Computed values

With the Bethe-Salpeter equation (on r²SCAN's bands), we obtain for SrO (space group P6<sub>3</sub>/mmc, no. 194) a S<sub>1</sub> exciton binding energy (BSE) of 0.603 eV, a first bright exciton energy above S<sub>1</sub> of 73 meV, an energy of the first non-dark singlet exciton relative to the lowest singlet of 73 meV, a total oscillator strength of the first bright excitonic transition of 1.39 per nm³, an oscillator strength f of the lowest-energy bright exciton, maximized over light polarization of 4.2 per nm³ and a singlet–triplet exchange splitting of the lowest exciton of 33.2 meV. Calculations on Cs2UO4 (space group I4/mmm) with the Bethe-Salpeter equation (on r²SCAN's bands) yield a S<sub>1</sub> exciton binding energy (BSE) of 1.227 eV, a first bright exciton energy above S<sub>1</sub> of 776 meV, a total oscillator strength of the first bright excitonic transition of 1.83 per nm³ and a singlet–triplet exchange splitting of the lowest exciton of 565.7 meV. With the Bethe-Salpeter equation (on r²SCAN's bands), we obtain for NiAs-type BaO (space group P63/mmc) a S<sub>1</sub> exciton binding energy (BSE) of 0.371 eV, a first bright exciton energy above S<sub>1</sub> of 25 meV, an energy of the first non-dark singlet exciton relative to the lowest singlet of 25 meV, a total oscillator strength of the first bright excitonic transition of 0.67 per nm³, an oscillator strength f of the lowest-energy bright exciton, maximized over light polarization of 2.0 per nm³ and a singlet–triplet exchange splitting of the lowest exciton of 17.5 meV. When BaO (Fm-3m) is measured, the exciton binding energy is 56 meV, or 0.056 eV. With the Bethe-Salpeter equation (on r²SCAN's bands), we obtain for ordered Rb<sub>0.5</sub>Na<sub>0.5</sub>F (space group R-3m, no. 166) a S<sub>1</sub> exciton binding energy (BSE) of 1.470 eV, a first bright exciton energy above S<sub>1</sub> of 0.000 meV, a total oscillator strength of the first bright excitonic transition of 2.66 per nm³, an oscillator strength f of the lowest-energy bright exciton, maximized over light polarization of 8.0 per nm³ and a singlet–triplet exchange splitting of the lowest exciton of 175.5 meV. With the Bethe-Salpeter equation (on r²SCAN's bands), we obtain for KBC<sub>4</sub>N<sub>4</sub> (space group I4<sub>1</sub>/a, no. 88) (gap: G0W0) a S<sub>1</sub> exciton binding energy (BSE) of 3.592 eV, an energy of the first non-dark singlet exciton relative to the lowest singlet of 478 meV and a singlet–triplet exchange splitting of the lowest exciton of 1317.3 meV. With the Bethe-Salpeter equation (on r²SCAN's bands), we obtain for UO<sub>3</sub> (space group P6<sub>3</sub>/mmc, no. 194) a S<sub>1</sub> exciton binding energy (BSE) of 0.253 eV, a first bright exciton energy above S<sub>1</sub> of 74 meV, a total oscillator strength of the first bright excitonic transition of 5.82 per nm³, an oscillator strength f of the lowest-energy bright exciton, maximized over light polarization of 8.7 per nm³ and a singlet–triplet exchange splitting of the lowest exciton of 5.7 meV. With the Bethe-Salpeter equation (on r²SCAN's bands), we obtain for LiHF<sub>2</sub> (space group Pmn2<sub>1</sub>, no. 31) (gap: G0W0) a S<sub>1</sub> exciton binding energy (BSE) of 2.460 eV, an energy of the first non-dark singlet exciton relative to the lowest singlet of 0.000 meV and a singlet–triplet exchange splitting of the lowest exciton of 301.2 meV. With the Bethe-Salpeter equation (on r²SCAN's bands), we obtain for CHPO (space group Pmn2<sub>1</sub>, no. 31) a S<sub>1</sub> exciton binding energy (BSE) of 0.470 eV, a first bright exciton energy above S<sub>1</sub> of 112 meV, a total oscillator strength of the first bright excitonic transition of 0.58 per nm³, an oscillator strength f of the lowest-energy bright exciton, maximized over light polarization of 1.7 per nm³ and a singlet–triplet exchange splitting of the lowest exciton of 43.1 meV. Calculations on YAP (YAlO<sub>3</sub>) (gap: HSE06) with the Bethe-Salpeter equation (on r²SCAN's bands) yield a S<sub>1</sub> exciton binding energy (BSE) of 0.687 eV, a first bright exciton energy above S<sub>1</sub> of 77 meV, a total oscillator strength of the first bright excitonic transition of 0.42 per nm³ and an oscillator strength f of the lowest-energy bright exciton, maximized over light polarization of 1.3 per nm³. With the Bethe-Salpeter equation (on r²SCAN's bands), we obtain for SBrCl<sub>3</sub> (space group Pc, no. 7) a S<sub>1</sub> exciton binding energy (BSE) of 0.991 eV, a first bright exciton energy above S<sub>1</sub> of 0.000 meV, a total oscillator strength of the first bright excitonic transition of 0.11 per nm³, an oscillator strength f of the lowest-energy bright exciton, maximized over light polarization of 0.3 per nm³ and a singlet–triplet exchange splitting of the lowest exciton of 702.3 meV. With the Bethe-Salpeter equation (on r²SCAN's bands), we obtain for SiH2 (space group Pnma) a S<sub>1</sub> exciton binding energy (BSE) of 0.753 eV, a first bright exciton energy above S<sub>1</sub> of 7 meV, a total oscillator strength of the first bright excitonic transition of 10.48 per nm³, an oscillator strength f of the lowest-energy bright exciton, maximized over light polarization of 31.4 per nm³ and a singlet–triplet exchange splitting of the lowest exciton of 295.8 meV. With the Bethe-Salpeter equation (on r²SCAN's bands), we obtain for Li<sub>5</sub>MnN<sub>4</sub> (space group Pmmn, no. 59) (gap: HSE06) a S<sub>1</sub> exciton binding energy (BSE) of 0.787 eV and a singlet–triplet exchange splitting of the lowest exciton of 403.1 meV. With the Bethe-Salpeter equation (on r²SCAN's bands), we obtain for CuCN (space group R3m, no. 160) a S<sub>1</sub> exciton binding energy (BSE) of 0.613 eV, a first bright exciton energy above S<sub>1</sub> of 0.000 meV, a total oscillator strength of the first bright excitonic transition of 2.68 per nm³ and a singlet–triplet exchange splitting of the lowest exciton of 228.1 meV. Calculations on CaHgB4O8 (space group P-1) with the Bethe-Salpeter equation (on r²SCAN's bands) yield a S<sub>1</sub> exciton binding energy (BSE) of 1.319 eV, a first bright exciton energy above S<sub>1</sub> of 566 meV, an energy of the first non-dark singlet exciton relative to the lowest singlet of 566 meV, a total oscillator strength of the first bright excitonic transition of 0.17 per nm³, an oscillator strength f of the lowest-energy bright exciton, maximized over light polarization of 0.5 per nm³ and a singlet–triplet exchange splitting of the lowest exciton of 455.8 meV. With the Bethe-Salpeter equation (on r²SCAN's bands), we obtain for RbBH<sub>4</sub> (space group F-43m, no. 216) (gap: HSE06) a S<sub>1</sub> exciton binding energy (BSE) of 1.723 eV, a first bright exciton energy above S<sub>1</sub> of 0.000 meV, an energy of the first non-dark singlet exciton relative to the lowest singlet of 0.000 meV, a total oscillator strength of the first bright excitonic transition of 8.58 per nm³ and an oscillator strength f of the lowest-energy bright exciton, maximized over light polarization of 8.6 per nm³. Calculations on LiAlS<sub>2</sub> (space group I-42d, no. 122) with the Bethe-Salpeter equation (on r²SCAN's bands) yield a S<sub>1</sub> exciton binding energy (BSE) of 0.287 eV and a singlet–triplet exchange splitting of the lowest exciton of 60.4 meV.